Simulation summary

compound	space group	theory	volume of the conventional unit cell [Å³]	number of atoms in the cell
Be₂HgZn₃O₆	P3m1	r2SCAN	128.9	12